Within RPBE, WTaGe4 (P4/mmm, tetragonal) is found to have a volume of 16 Å³/atom.
Within r2SCAN+U, MnWO3F3 (P1) is found to have a volume of 13 Å³/atom.
Within PBE, CsCl-type LaAg (Pm-3m) is found to have a density of 7.29 g/cm³, an energy above competing phases of 9 meV/atom, a cohesive energy of 3.65 eV/atom and a states at Fermi level of 1.03 per eV per atom.
Within r²SCAN, BeNa2O2 (Ibam, orthorhombic) is found to have a density of 2.86 g/cm³, an energy above competing phases of -37 meV/atom and a cohesive energy of 4.40 eV/atom.